Computed values

r2SCAN, quasi-harmonic to first order, at constant pressure, with the electrons' part, if any predicts that Ni4AlSi3 (R3) has a r2SCAN-calculated heat capacity Cp at 300 K of 180.8 J/(mol K).
r2SCAN meta-GGA predicts that monoclinic Zr<sub>4</sub>Nb<sub>2</sub>C<sub>3</sub>As<sub>3</sub> (C2/c) has an energy above the ground-state hull of 33 meV/atom, a cohesive energy (E<sub>coh</sub>) of 6.61 eV per atom, a DOS at E<sub>F</sub> of 0.30 per eV per atom, an unenhanced Sommerfeld coefficient γ of 8.6 mJ/(mol K²) and a crystallographic density D<sub>x</sub> of 7.16 g cm⁻³.
PBEsol+DMFT predicts that hexagonal Co<sub>4</sub>Fe<sub>3</sub>Ni (P-6m2) has an electronic heat capacity coefficient of 108.96 mJ/(mol K²).
r2SCAN+rVV10 predicts that Cu2WTe4 (P-42m) has a vibrational contribution to the entropy at 50 K of 52.5 J/(mol K), a vibrational contribution to the entropy at 100 K of 122.5 J/(mol K), a vibrational contribution to the entropy at 200 K of 224.0 J/(mol K), a vibrational contribution to the entropy at 298 K of 289.1 J/(mol K), a vibrational contribution to the entropy at 600 K of 408.8 J/(mol K) and a vibrational contribution to the entropy at 1000 K of 497.0 J/(mol K).
r2SCAN meta-GGA predicts that Fe5SiB2 (I4/mcm) has a heat capacity C<sub>p</sub> at 300 K of 166.4 J/(mol K), a specific heat c at T = 300 K of 0.506 J g⁻¹ K⁻¹ and an electronic contribution to the heat capacity of 3.2 J/(mol K).
r2SCAN meta-GGA predicts that monoclinic La<sub>3</sub>Y<sub>2</sub>NbN<sub>6</sub> (C2/m) has an energy above the ground-state hull of 62 meV/atom, a cohesive energy (E<sub>coh</sub>) of 6.19 eV per atom, a DOS at E<sub>F</sub> of 0.23 per eV per atom, an unenhanced Sommerfeld coefficient γ of 6.6 mJ/(mol K²) and a crystallographic density D<sub>x</sub> of 6.98 g cm⁻³.
r2SCAN meta-GGA gives Ni<sub>3</sub>Al<sub>4</sub>(s) a reaction volume change ΔV/V<sub>0</sub> (elements → compound) of -4.88 %, a formation enthalpy ΔH<sub>f</sub> of -441.7 kJ/mol, a signed distance to the convex hull of competing phases (negative if stable) of -1.75 kJ/mol, an E of 250 GPa, a bulk modulus of 154 GPa and a shear modulus of 102 GPa.
r2SCAN meta-GGA gives orthorhombic CrNi<sub>5</sub>Rh<sub>2</sub> (Pbam) an energy above the ground-state hull of 57 meV/atom, a cohesive energy (E<sub>coh</sub>) of 4.70 eV per atom, a DOS at E<sub>F</sub> of 1.17 per eV per atom, an unenhanced Sommerfeld coefficient γ of 22.08 mJ/(mol K²) and a crystallographic density D<sub>x</sub> of 9.75 g cm⁻³.
PBEsol+DMFT gives tetragonal ordered NbCo<sub>2</sub>Al<sub>0.5</sub>Ga<sub>0.5</sub> (P4/mmm) (P4/mmm order with 100% unlike pairs) an electronic heat capacity coefficient of 27.596 mJ/(mol K²).
r2SCAN+rVV10 predicts that amorphous Ge30In29Sn29Zn12 oxide (remark: a learned potential made the glass) has a vibrational entropy at 300 K of 2.45 k_B per atom and a vibrational zero-point energy of 69.0 meV/atom.
PBEsol+DMFT predicts that MoAs2 (P63/mmc) has an electronic heat capacity coefficient of 1.227 mJ/(mol K²).
r2SCAN meta-GGA predicts that rhombohedral CaCu<sub>2</sub>Si (R3m) has an energy above the ground-state hull of 53 meV/atom, a cohesive energy (E<sub>coh</sub>) of 3.93 eV per atom, a DOS at E<sub>F</sub> of 0.42 per eV per atom, an unenhanced Sommerfeld coefficient γ of 3.92 mJ/(mol K²) and a crystallographic density D<sub>x</sub> of 4.42 g cm⁻³.
r2SCAN+U gives trigonal Sr<sub>3</sub>NiRh<sub>2</sub>O<sub>9</sub> (P-3m1) an energy above the ground-state hull of 6 meV/atom, a DOS at E<sub>F</sub> of 0.29 per eV per atom, an unenhanced Sommerfeld coefficient γ of 10.2 mJ/(mol K²) and a crystallographic density D<sub>x</sub> of 6.15 g cm⁻³.
a learned potential, harmonic, on a structure that the potential relaxed and DFT didn't gives monoclinic Cu<sub>2</sub>Zn<sub>3</sub>S<sub>4</sub> (Cm) an upper-to-lower edge frequency ratio of the lowest phonon band gap (machine-learning potential, 1 if no gap) of 1.22, a zero-point energy from a machine-learned potential of 37.9 meV/atom and a vibrational entropy at 298 K from a machine-learning potential of 284.4 J/(mol K).
PBEsol+DMFT predicts that trigonal CoPt (P-3m1) has an electronic heat capacity coefficient of 50.52 mJ/(mol K²).
r2SCAN meta-GGA gives monoclinic LiLa<sub>2</sub>OsO<sub>6</sub> (P2<sub>1</sub>/c) a vibrational contribution to the entropy at 50 K of 18 J/(mol K), a vibrational contribution to the entropy at 100 K of 60 J/(mol K), a vibrational contribution to the entropy at 200 K of 147 J/(mol K), a vibrational contribution to the entropy at 298 K of 220 J/(mol K), a vibrational contribution to the entropy at 600 K of 374 J/(mol K) and a vibrational contribution to the entropy at 1000 K of 496 J/(mol K).